According to DFT (r2SCAN), MgRh2Zn in P4/mmm has an EFG Vzz (Mg) of -0.16 ×10²¹ V/m², a ηQ(Mg) of 0.00, a magnitude of the Mg quadrupole coupling constant of 0.751 MHz, a Mg NQR frequency ν_NQR (highest line) of 0.225 MHz, an EFG Vzz (Rh) of -1.39 ×10²¹ V/m² and a ηQ(Rh) of 0.52. According to DFT (r2SCAN), a (001) slab of NiRuGa2 in P4/mmm (outermost layer a half-occupied layer of Ga, subsurface NiRu) has a tensile surface stress τ averaged over in-plane directions of 2.2 N/m. According to DFT (r2SCAN), a dilute Ba solute in TaRu3 in P-6m2 (remark: it replaces Ru; with a chemical potential of 0.0 eV for the replaced atom) has an impurity solution energy relative to its pure element of 4.49 eV. At the DFT (r2SCAN) level, K2Nb3O5Cl7 in C2/c shows an average phonon frequency of the K atoms of 68 cm⁻¹, an average phonon frequency of the Nb atoms of 241 cm⁻¹, an average phonon frequency of the O atoms of 420 cm⁻¹ and an average phonon frequency of the Cl atoms of 161 cm⁻¹. At the DFT (r2SCAN) level, rutile-type iridium oxide shows an average linear thermal expansion coefficient at 300 K of 3.3 ppm/°C, a linear thermal expansivity α averaged over the range 300–1000 K of 4.8 ppm/°C, a coefficient of thermal expansion at 300 K in the full quasiharmonic approximation of 3.4 ppm/°C, an electronic contribution to the thermal expansion coefficient of 0.1 ppm/°C, an average Gruneisen parameter at 300 K of 1.04 and a thermal pressure coefficient γV at 300 K of 2.8 MPa/K. In the lab, it shows a linear thermal expansion coefficient of 1.7 10⁻⁶/K (along c, 300 K). According to DFT (r2SCAN), a (100) slab of Li3Zn3ScTi5O16 in P2_1 has a surface energy of 1.04 J/m². At the DFT (r2SCAN) level, BaHfSi3O9 in P-6c2 shows an ωLO,max of 1101 cm⁻¹. At the DFT (r2SCAN) level, Mg14ZrAl in P-6m2 shows an EFG Vzz (Zr) of 1.47 ×10²¹ V/m², a ηQ(Zr) of 0.00, a magnitude of the Zr quadrupole coupling constant of 6.27 MHz, a Zr NQR frequency ν_NQR (highest line) of 1.88 MHz, an EFG Vzz (Al) of -0.49 ×10²¹ V/m² and a ηQ(Al) of 0.00.